{"formula": "Co6ZnGaSn4", "sg": "P6/mmm", "case": "on the lattice of Co6ZnGaGe4", "xc": "HSE12s", "magnetic moment per atom [μB per atom]": 0.87}
{"formula": "InCrO2", "sg": "R-3m", "xc": "vdW-DF-cx", "magnetic moment per atom [μB per atom]": 0.73}